First-principles data

- Y2Sc4AlN7 (Imm2): DFT (PBE) volume of the unit cell (Z = 2) 340.0 Å³, volume per atom 12.14 Å³
- TaSbO5 (P2/m): DFT (r2SCAN) volume of the unit cell (14 atoms) 190.3 Å³
- SnTiNb2S8 (Cm): r2SCAN+D3(BJ) volume of the unit cell (Z = 2) 484.7 Å³, volume per atom 20.20 Å³
- Mg3Cd (P63/mmc): r2SCAN+rVV10 volume of the unit cell (8 atoms) 168.6 Å³
- PbMg5Se6 (C2/m): HSE03 volume of the unit cell 530.0 Å³, number of atoms in the cell 24
- HgCd3STe3 (R3m): DFT-LDA volume of the unit cell (hexagonal axes) 740.6 Å³, number of formula units Z 3
- beta-NaFeO2-type ZnGeN2: DFT (r2SCAN) volume of the unit cell (16 atoms) 181.6 Å³
- Sn2SeTe (P4/mmm): PET-OMat-S (machine-learned potential) volume of the unit cell (4 atoms) 121.5 Å³
- InAlP2 (I-42d): DFT (r2SCAN) volume of the unit cell 366.9 Å³, number of formula units Z 4
- Ag5InAsO6 (P312): MACE-MPA-0 (machine-learned potential) volume of the unit cell (Z = 1) 181.3 Å³, volume per atom 13.94 Å³
- Li3TaS4 (I-42m): hybrid DFT (HSE06) volume of the unit cell (Z = 2) 348.2 Å³
- Mo5Ni6Al (Immm): DFT (PBEsol) volume of the unit cell (Z = 2) 303.6 Å³